First-principles data

Within r2SCAN meta-GGA, Ca2Mg3Si4 in C2/m is found to have an E_hull of 26 meV per atom, a cohesive energy of 3.46 eV atom⁻¹, a density of states at the Fermi level of 0.28 per eV per atom, a bare linear specific-heat coefficient γ_b of 5.85 mJ/(mol K²) and a calculated density of 2.29 g/cm³.
Au10Ge2Sr in No. 69 was studied in r2SCAN meta-GGA, where its E_hull equals 91 meV per atom, its cohesive energy equals 3.50 eV atom⁻¹, its density of states at the Fermi level equals 0.32 per eV per atom, its bare linear specific-heat coefficient γ_b equals 9.8 mJ/(mol K²), its calculated density equals 14.45 g/cm³ and its formation enthalpy with spin-orbit coupling equals -0.125 eV atom⁻¹.
Within PBEsol+DMFT, AuNi9Si2 in No. 123 is found to have a Sommerfeld coefficient γ of 54.56 mJ/(mol K²).
Within r2SCAN meta-GGA, AuIn2 with 3/7 substitution of Au atoms by Co and 7/14 substitution of In atoms by Sb (remark: it fails the test of stability) is found to have a relative volume change upon formation from the pure elements of -6.08 %, a heat of formation of -0.0584 eV/atom and a decomposition energy (compound minus competing phases) of 0.17 eV/atom.
Zr2Mo3Si4 in Pnma was studied in r2SCAN meta-GGA, where its E_hull equals 0.0 meV per atom, its cohesive energy equals 5.94 eV atom⁻¹, its density of states at the Fermi level equals 0.51 per eV per atom, its bare linear specific-heat coefficient γ_b equals 10.89 mJ/(mol K²) and its calculated density equals 6.89 g/cm³.
Li4Nb3O12Ta in No. 146 was studied in r2SCAN meta-GGA, where its heat capacity at 50 K and constant volume equals 36 J/(mol K), its heat capacity at 100 K and constant volume equals 134 J/(mol K), its heat capacity at 200 K and constant volume equals 294 J/(mol K), its heat capacity at 298 K and constant volume equals 376 J/(mol K), its heat capacity at 600 K and constant volume equals 460 J/(mol K) and its heat capacity at 1000 K and constant volume equals 484 J/(mol K).
Al3HfNiRu2Zr2 in No. 38 was studied in r2SCAN meta-GGA, where its E_hull equals 62 meV per atom, its cohesive energy equals 5.77 eV atom⁻¹, its density of states at the Fermi level equals 0.60 per eV per atom, its bare linear specific-heat coefficient γ_b equals 12.69 mJ/(mol K²), its calculated density equals 7.85 g/cm³ and its formation enthalpy with spin-orbit coupling equals -0.688 eV atom⁻¹.
Experimentally, CuInS2 (chalcopyrite, I-42d) has a density of 4.75 g/cm³. Within r2SCAN meta-GGA, copper indium sulfide (CuInS2) in No. 156 is found to have an E_hull of 84 meV per atom, a cohesive energy of 3.61 eV atom⁻¹, a density of states at the Fermi level of 0.10 per eV per atom, a bare linear specific-heat coefficient γ_b of 0.96 mJ/(mol K²) and a calculated density of 4.73 g/cm³.
Within r2SCAN meta-GGA, a-Fe0.61B0.34W0.05 (remark: a learned potential made the glass) is found to have a vibrational entropy at 300 K of 2.66 k_B per atom and a vibrational zero-point energy of 57.4 meV per atom.
Within r2SCAN meta-GGA, IrO12Sr4Ti3 in No. 83 is found to have a heat capacity at 50 K and constant volume of 68 J/(mol K), a heat capacity at 100 K and constant volume of 182 J/(mol K), a heat capacity at 200 K and constant volume of 328 J/(mol K), a heat capacity at 298 K and constant volume of 398 J/(mol K), a heat capacity at 600 K and constant volume of 468 J/(mol K) and a heat capacity at 1000 K and constant volume of 488 J/(mol K).
Be3K4O5 in No. 15 was studied in r2SCAN meta-GGA, where its vibrational entropy S_vib at T = 50 K equals 26 J/(mol K), its vibrational entropy S_vib at T = 100 K equals 84 J/(mol K), its vibrational entropy S_vib at T = 200 K equals 187 J/(mol K), its vibrational entropy S_vib at T = 298 K equals 266 J/(mol K), its vibrational entropy S_vib at T = 600 K equals 439 J/(mol K) and its vibrational entropy S_vib at T = 1000 K equals 582 J/(mol K).
AuGaMg4 in No. 123 was studied in r2SCAN meta-GGA, where its E_hull equals 81 meV per atom, its cohesive energy equals 2.45 eV atom⁻¹, its density of states at the Fermi level equals 0.46 per eV per atom, its bare linear specific-heat coefficient γ_b equals 6.54 mJ/(mol K²), its calculated density equals 4.57 g/cm³ and its formation enthalpy with spin-orbit coupling equals -0.276 eV atom⁻¹.
CdGaSbS in R3m was studied in r2SCAN+rVV10, where its heat capacity at 50 K and constant volume equals 35.6 J/(mol K), its heat capacity at 100 K and constant volume equals 64.4 J/(mol K), its heat capacity at 200 K and constant volume equals 87.2 J/(mol K), its heat capacity at 298 K and constant volume equals 93.6 J/(mol K), its heat capacity at 600 K and constant volume equals 98.0 J/(mol K) and its heat capacity at 1000 K and constant volume equals 99.2 J/(mol K).
La3PtSb in Pnma was studied in r2SCAN+rVV10, where its E_hull equals 40 meV per atom, its cohesive energy equals 5.44 eV atom⁻¹, its density of states at the Fermi level equals 0.68 per eV per atom, its bare linear specific-heat coefficient γ_b equals 8.00 mJ/(mol K²), its calculated density equals 7.76 g/cm³ and its formation enthalpy with spin-orbit coupling equals -1.114 eV atom⁻¹.
Within PET-MAD, harmonic, on a structure that the potential relaxed and DFT didn't, Ni3P4W in No. 187 is found to have an upper edge divided by lower edge of the lowest-frequency gap in the phonon spectrum computed with a machine-learning force field (1 without a gap) of 1, a vibrational zero-point energy calculated with a machine learning force field of 44.8 meV per atom and a vibrational entropy at 298 K from a machine-learning potential of 203.2 J/(mol K).
Ca3Ru2Zn9 in No. 71 was studied in r2SCAN meta-GGA, where its E_hull equals 28 meV per atom, its cohesive energy equals 2.52 eV atom⁻¹, its density of states at the Fermi level equals 0.41 per eV per atom, its bare linear specific-heat coefficient γ_b equals 13.4 mJ/(mol K²) and its calculated density equals 6.04 g/cm³.